DFT results

## tetragonal RuAl2 in #139, +2.25% uniaxial strain along [001], other dimensions held
PET-OMAD-S (machine-learned potential) results
lowest ω_opt(Γ) (< 0 if imaginary): 220.1 cm⁻¹